Calculated properties

formula & symmetry & case & method & result \\
\hline
Mg₂Co₃O₈ (001) & P1̄ & terminated by Mg over 4 O, from the bulk band edges & hybrid DFT (HSE06) & surface ionisation energy 7.69 eV \\
Cd3ZnS2Te2 & P3m1 & - & PET-MAD-S 1.6 (machine-learned potential) & Voigt–Reuss–Hill shear modulus 16.77 GPa; isotropic Young's modulus in the Voigt–Reuss–Hill (VRH) scheme 45.20 GPa; C11 73.55 GPa; C12 37.39 GPa; C13 33.80 GPa; C33 87.82 GPa \\